DFT results

At the r²SCAN level, MnPt4 (I4/m) (remark: metallic, and in good metals electrons carry most of the heat) shows a B/G of 3.09, a longitudinal acoustic velocity of 4.21 km/s, a shear wave velocity of 2.00 km/s, an average acoustic velocity of 2.25 km/s, a Debye temperature of 271 K and a minimum phonon thermal conductivity of 0.75 W m-1 K-1.

At the r²SCAN+rVV10 level, CoTeSe (P3m1, no. 156) (remark: metallic, and in good metals electrons carry most of the heat) shows a B/G of 2.37, a longitudinal acoustic velocity of 3.52 km/s, a shear wave velocity of 1.83 km/s, an average acoustic velocity of 2.05 km/s, a Debye temperature of 224 K and a minimum phonon thermal conductivity of 0.54 W m-1 K-1.

According to r²SCAN, Zn$_{3}$Al$_{2}$Se$_{6}$ (R3, no. 146) has a B/G of 1.78, a longitudinal acoustic velocity of 4.21 km/s, a shear wave velocity of 2.39 km/s, an average acoustic velocity of 2.65 km/s, a Debye temperature of 274 K and a minimum phonon thermal conductivity of 0.60 W m-1 K-1.

According to r²SCAN+U, Mg$_{2}$NiWO$_{6}$ (R3, no. 146) has a B/G of 1.98, a longitudinal acoustic velocity of 6.77 km/s, a shear wave velocity of 3.72 km/s, an average acoustic velocity of 4.14 km/s, a Debye temperature of 565 K and a minimum phonon thermal conductivity of 1.7 W m-1 K-1.

According to r²SCAN, Nb$_{4}$Au (Fmmm, no. 69) (remark: metallic, and in good metals electrons carry most of the heat) has a B/G of 4.13, a longitudinal acoustic velocity of 4.70 km/s, a shear wave velocity of 2.01 km/s, an average acoustic velocity of 2.27 km/s, a Debye temperature of 259 K and a minimum phonon thermal conductivity of 0.71 W m-1 K-1.

According to r²SCAN, Ba2Au3Ge (Pmm2) (remark: metallic, and in good metals electrons carry most of the heat) has a B/G of 2.79, a longitudinal acoustic velocity of 2.85 km/s, a shear wave velocity of 1.40 km/s, an average acoustic velocity of 1.58 km/s, a Debye temperature of 154 K and a minimum phonon thermal conductivity of 0.34 W m-1 K-1.

According to r²SCAN, Zr$_{5}$Cu$_{4}$Al (P4/mmm, no. 123) (remark: metallic, and in good metals electrons carry most of the heat) has a B/G of 3.26, a longitudinal acoustic velocity of 4.96 km/s, a shear wave velocity of 2.31 km/s, an average acoustic velocity of 2.60 km/s, a Debye temperature of 297 K and a minimum phonon thermal conductivity of 0.78 W m-1 K-1.

At the r²SCAN level, KYb(BH$_{4}$)$_{4}$ (C2/c, no. 15) shows a B/G of 1.78, a longitudinal acoustic velocity of 2.41 km/s, a shear wave velocity of 1.37 km/s, an average acoustic velocity of 1.52 km/s, a Debye temperature of 202 K and a minimum phonon thermal conductivity of 0.57 W m-1 K-1.